Compound, Space group, Theory, Result
tetragonal Au2ZnGeS4, I-42m, DFT (PBEsol), wavenumber of the lowest-lying optical phonon at the Brillouin zone centre (negative if imaginary) -40.02 cm⁻¹
monoclinic Cs2SnS3, C2/m, r2SCAN+rVV10, mean energy of the filled sulfur 3p states measured from the valence band edge -1.12 eV